{"formula": "In2Zn", "sg": "#225", "xc": "WC", "elastic constant C44 [GPa]": 11.98, "ν (Hill average)": 0.377, "longitudinal sound speed in the polycrystalline material [km s⁻¹]": 3.092, "transverse sound velocity vt of the polycrystalline aggregate [km s⁻¹]": 1.372, "θD^el [K]": 162.1}
{"formula": "VP2O7", "sg": "Fdd2", "xc": "r²SCAN+rVV10", "formation energy from the elements [eV per atom]": -2.44}
{"formula": "PbVTe3", "sg": "Cmcm", "xc": "PBE", "cell volume per atom [Å^3/atom]": 34.0}
{"formula": "Li2PdH2", "sg": "I4/mmm", "xc": "r²SCAN", "cell volume per atom [Å^3/atom]": 9.8}
{"formula": "FeTiS", "sg": "F-43m", "xc": "r²SCAN", "cell volume per atom [Å^3/atom]": 13.0}
{"formula": "RbTl3Te2O6", "sg": "#4", "xc": "r²SCAN+rVV10", "total magnetic moment per atom [Bohr magnetons per atom]": 0.00}
{"formula": "PtHo", "sg": "#62", "xc": "r²SCAN", "ρ_calc [g/cm^3]": 13.90, "total DOS at the Fermi energy [per eV per atom]": 0.53}
{"formula": "NaK2Se2Br", "sg": "#194", "xc": "r²SCAN+rVV10", "cell volume per atom [Å^3/atom]": 31.7}
{"formula": "MoGe", "sg": "#187", "xc": "PBEsol", "density of states N(E) averaged over approximately EF ± 0.2 eV [states/eV per atom]": 0.376, "Fermi-surface average of vF [10⁵ m/s]": 4.213, "GH [GPa]": 97.76, "Hill-averaged Young's modulus [GPa]": 251.5, "elastic constant C11 [GPa]": 259.7, "elastic constant C12 [GPa]": 117.3}
{"formula": "MoKCl6", "sg": "#11", "xc": "r²SCAN+U+rVV10", "theoretical electronic band gap [eV]": 0.98}
{"formula": "Al3Pt2", "sg": "#164", "case": "P = 10 GPa", "xc": "LDA", "density of states N(E) averaged over approximately EF ± 0.2 eV [states/eV per atom]": 0.170}
{"formula": "ScRu2Si2", "sg": "Pbcm", "xc": "r²SCAN", "formation energy from the elements [eV per atom]": -0.86}